DFT results

* tetragonal zinc iron sulfide (ZnFe2S4) (space group I-4): r2SCAN conventional cell volume 289.0 Å³, number of formula units Z 2, volume per atom 20.64 Å³
* Zr5Sn3Sb (space group P63/mcm): r2SCAN conventional cell volume (18 atoms) 403.2 Å³, volume per atom 22.40 Å³
* hexagonal aluminum monosulfide (AlS) (space group P63/mmc): LDA conventional cell volume (Z = 4) 166.3 Å³
* PbRuTeO6 (space group P312): HSE06 conventional cell volume 128.5 Å³, number of atoms in the cell 9
* rhombohedral La4S3Te3 (space group R3m): PBE+D3(BJ) conventional cell volume (hexagonal axes) 971.2 Å³, number of formula units Z 3
* RuVO4 (space group I41md): r2SCAN conventional cell volume (24 atoms) 241.9 Å³, volume per atom 10.08 Å³
* rhombohedral intermetallic PtNiCu2 (space group R-3m): MACE-MPA-0 (machine-learned potential) conventional cell volume (hexagonal axes, 12 atoms) 154.8 Å³
* Zr2CSi (space group Pmmn): MACE-MPA-0 (machine-learned potential) conventional cell volume (8 atoms) 128.2 Å³